Simulation summary

crystal & space group & method & ΔE$_{hull}$ [meV atom⁻¹] & atomisation energy per atom [eV atom⁻¹] & density [g/cm³] & formation energy E$_{f}$ calculated with spin–orbit coupling (SOC) [eV atom⁻¹] \\
\hline
N6 Na3 Ta1 U2 & C2/m, no. 12 & r2SCAN & 10 & 5.45 & 8.06 & -1.237 \\
Cs2 F6 Te1 & P6$_{3}$mc, no. 186 & r2SCAN & 0.0 & 3.65 & 4.39 & -2.649 \\